Simulation summary

compound	space group	case	method	median speed (heat carriers along the worst direction) [km/s]	median lifetime (heat carriers along the worst direction) [ps]
monoclinic La2Ti2O7	-	temp. 300 K	DFT (r2SCAN)	2.5	6.7
La2RhCuAs2O2	P-4m2	at 300 K	DFT (r2SCAN)	1.9	13